DFT results

Task: estimate the GGA-PBEsol result for In3Co2Ti3 in P-62m, hexagonal.
Answer: unit-cell volume 128.6 Å³ and number of atoms in the cell 8

Q: What does r²SCAN give for Cu4Zn4As3P in I4mm, tetragonal?
A: The unit-cell volume is 362.9 Å³ and the number of atoms in the cell is 24.

Task: estimate the MACE-MPA-0 (machine-learned potential) result for cubic perovskite TiBaO3.
Answer: conventional cell volume (5 atoms) 65.52 Å³ and volume per atom 13.10 Å³

Q: What does r2SCAN+rVV10 give for BePt2Ti2Si in P21/m, monoclinic?
A: The volume of the conventional unit cell (12 atoms) is 167.4 Å³.

Task: estimate the HSE result for Sr6CdHfB6O18 in R-3, rhombohedral.
Answer: unit-cell volume (hexagonal axes) 1225 Å³ and number of atoms in the cell 96

Q: What does optPBE-vdW give for Hg3Be2SSe4 in I-4m2, tetragonal?
A: The unit cell volume (Z = 2) is 485.8 Å³.

Task: estimate the r²SCAN result for WMoPt2 in Cmmm.
Answer: cell volume V 121.7 Å³, number of formula units Z 2 and volume per atom 15.21 Å³

Q: What does optB88-vdW give for W2NbTa3 in P4/mmm, tetragonal?
A: The unit cell volume is 103.9 Å³ and the number of formula units Z is 1.

Task: estimate the Stillinger-Weber (force field) result for CdZn2S3 in I-4m2.
Answer: unit cell volume 256.2 Å³ and number of atoms in the cell 12

Q: What does r²SCAN give for Ti3Hf7Sc6AsTe31 in P3m1, trigonal?
A: The unit cell volume is 1482 Å³ and the number of atoms in the cell is 48.

Task: estimate the r2SCAN+rVV10 result for Sr3Ge2P4 in P21/c, monoclinic.
Answer: volume of the conventional unit cell 906.1 Å³ and number of formula units Z 4

Task: estimate the HSE result for Hf3Al in Pm-3n.
Answer: conventional cell volume 166.7 Å³, number of formula units Z 2 and volume per atom 20.84 Å³